Simulation summary

In3PAs2 (Pmm2, orthorhombic) / MACE-MPA-0 (machine-learned potential) / unit cell volume (Z = 2) 343.1 Å³